First-principles data

Ga5As2P3 (space group I-4m2)
functional: HSE06
calculated Eg^dir: 2.086 eV
measured: GaP0.6As0.4 (alloy, F-43m): smallest direct gap = 2.16 eV (polycrystal, 1e+17 carriers per cm³, 300 K, electroreflectance)

GaAlSb2 (space group P3m1), +2% [0001] uniaxial strain, lateral dimensions fixed
functional: HSE06
calculated Eg^dir: 0.758 eV
total energy per atom referenced to zero strain: 4.252 meV/atom
applied uniaxial stress (σ > 0 for tension): 2.285 GPa

CsAgI2 (space group P4/nmm)
functional: HSE06
calculated Eg^dir: 3.135 eV

CaSrNF (space group R3m)
functional: HSE06
calculated Eg^dir: 2.710 eV

LiMgInO3(010) surface (space group Imm2), t_film = 10.7 Å
functional: HSE06
calculated Eg^dir: 3.778 eV

Mg2Be3S4Se (space group Imm2)
functional: r2SCAN
calculated Eg^dir: 3.137 eV

BiSe2 (space group C2/m)
functional: HSE06+D3
calculated Eg^dir: 1.366 eV

MgWS4 (space group P2/c), ε_biax = -3% in the (100) plane
functional: rSCAN
calculated Eg^dir: 0.203 eV

C3H6MoN2O6 (space group P21/m), at 4.5 gigapascals
functional: rVV10
calculated Eg^dir: 2.275 eV

Rb3LaCl6(010) surface (space group C2/m), t_film = 12.0 Å
functional: PBEsol
calculated Eg^dir: 4.350 eV

CaGaPO (space group P3m1)
functional: GW (G0W0 from r²SCAN)
calculated Eg^dir: 3.562 eV

Ba2SrCl6 (space group P-62m), +3% shear strain between [1-100] and [0001]
functional: B3LYP
calculated Eg^dir: 6.074 eV